Calculated properties

Q: What does PBEsol give for NiPt₃Al₈ [Pm3̄m, no. 221]?
A: The lowest ω_opt(Γ) (< 0 if imaginary) is 104.8 1/cm.

Q: What does PBEsol give for Sr2LaFeO6 [Fm-3m] (remark: not the ground state; doubtful: two programs disagree under PBEsol)?
A: The lowest ω_opt(Γ) (< 0 if imaginary) is -162.8 1/cm.

Task: estimate the r²SCAN result for YRhTe [F4̄3m, no. 216].
Answer: lowest ω_opt(Γ) (< 0 if imaginary) 136.0 1/cm, average κL at 300 K 6.991 W/m·K and directionally averaged lattice thermal conductivity at 300 K without isotope scattering 7.101 W/m·K

Task: estimate the HSE06 result for Sr2YScAg4Zn2 [C222].
Answer: lowest ω_opt(Γ) (< 0 if imaginary) 21.58 1/cm

Task: estimate the GFN1-xTB (tight binding) result for Al₂B₆N₅P₃ [P3m1, no. 156].
Answer: lowest ω_opt(Γ) (< 0 if imaginary) 81.18 1/cm

Q: What does EAM (force field) give for Ni4Au [R-3m] (at 2 GPa)?
A: The lowest ω_opt(Γ) (< 0 if imaginary) is 48.96 1/cm.

Q: What does r²SCAN give for ordered CdS₀.₂₅Se₀.₇₅ [Pmn2₁, no. 31] (at 4.5 GPa)?
A: The lowest ω_opt(Γ) (< 0 if imaginary) is 23.38 1/cm.

Task: estimate the PBEsol result for CaRuNiSi₂ [I4̄m2, no. 119].
Answer: lowest ω_opt(Γ) (< 0 if imaginary) 194.2 1/cm, ab-plane electron-phonon resistivity at 300 K 14.95 uOhm cm, 300 K lattice-scattering resistivity along c 11.20 uOhm cm, electron-phonon coupling strength λ 0.220 and mean free path of electrons at 300 K 11.73 nm